Compound; Space group; Theory; Result
Mg9Y2Ba; R-3m; r2SCAN meta-GGA; "average Bader volume of Ba 31.9 Å^3; average Bader volume of Y 24.4 Å^3; average Bader volume of Mg 27.7 Å^3"
Ca2SrBa; Cm; r2SCAN meta-GGA; "average Bader volume of Ba 47.2 Å^3; average Bader volume of Sr 40.2 Å^3; average Bader volume of Ca 59.5 Å^3"
Rh7Zr4Si6; Im-3m; r2SCAN meta-GGA; "average Bader volume of Zr 12.8 Å^3; average Bader volume of Rh 17.6 Å^3; average Bader volume of Si 14.2 Å^3"
C12H13N3O; P-1; r2SCAN+rVV10; "average Bader volume of C 9.0 Å^3; average Bader volume of H 6.3 Å^3; average Bader volume of O 18.8 Å^3; average Bader volume of N 13.9 Å^3"
Zn2CuF8; P-1; r2SCAN+rVV10; "average Bader volume of Cu 6.5 Å^3; average Bader volume of Zn 8.9 Å^3; average Bader volume of F 12.5 Å^3"
Al11RuCa; C2/m; r2SCAN meta-GGA; "average Bader volume of Ca 13.8 Å^3; average Bader volume of Ru 35.5 Å^3; average Bader volume of Al 15.4 Å^3"
C16H13Cl; P-1; r2SCAN+rVV10; "average Bader volume of C 10.8 Å^3; average Bader volume of H 6.5 Å^3; average Bader volume of Cl 28.6 Å^3"
Rh2Se; Cmcm; r2SCAN+rVV10; "average Bader volume of Rh 15.4 Å^3; average Bader volume of Se 23.2 Å^3"
Mo3Ta; Cmmm; r2SCAN meta-GGA; "average Bader volume of Ta 15.1 Å^3; average Bader volume of Mo 16.5 Å^3"
RhLaC2; P4_1; r2SCAN meta-GGA; "average Bader volume of La 20.0 Å^3; average Bader volume of Rh 18.5 Å^3; average Bader volume of C 11.1 Å^3"
Ga3Pt4La2Si; P-4m2; r2SCAN meta-GGA; "average Bader volume of La 20.9 Å^3; average Bader volume of Pt 23.9 Å^3; average Bader volume of Ga 13.7 Å^3; average Bader volume of Si 13.8 Å^3"
YZr2Zn9; R-3m; r2SCAN meta-GGA; "average Bader volume of Y 16.4 Å^3; average Bader volume of Zr 16.9 Å^3; average Bader volume of Zn 16.4 Å^3"